rev-vdW-DF2 run on trigonal S3TeW2 (space group #156) finished: unit-cell volume = 117.6 Å³, number of formula units Z = 1, volume per atom = 19.61 Å³
r2SCAN+D3(BJ) run on triclinic ITaTe4 (space group #2) finished: unit-cell volume = 391.6 Å³, number of formula units Z = 2
HSE06 run on MnGe3O8 (space group Cmmm) finished: unit-cell volume (Z = 2) = 221.8 Å³, volume per atom = 9.240 Å³
r2SCAN run on monoclinic AsNb7O48Pb16Ti4Zn4 (space group #8) finished: unit-cell volume (160 atoms) = 2171 Å³
r2SCAN+rVV10 run on Na3AgPdPtSe4 (space group Pmn21) finished: unit-cell volume = 426.0 Å³, number of atoms in the cell = 20, volume per atom = 21.30 Å³
PBEsol run on monoclinic AgCuHgSnTe4 (space group #5) finished: unit-cell volume = 496.7 Å³, number of formula units Z = 2
rev-vdW-DF2 run on O1-NiO2 finished: unit-cell volume = 29.49 Å³, number of formula units Z = 1
LDA run on Hg2PI2 (space group P-1) finished: unit-cell volume = 302.5 Å³, number of atoms in the cell = 10
r2SCAN run on tetragonal GeRuY (space group #139) finished: unit-cell volume (Z = 4) = 237.7 Å³, volume per atom = 19.81 Å³
r2SCAN run on B2 AlNi finished: unit-cell volume = 23.43 Å³, number of formula units Z = 1
N12 run on ZnB2GeN4 (space group I-42m) finished: unit-cell volume = 130.1 Å³, number of atoms in the cell = 16
HSE06 run on CdGeO3 ilmenite (space group #148) finished: unit-cell volume (hexagonal axes) = 339.3 Å³, number of atoms in the cell = 30, volume per atom = 11.31 Å³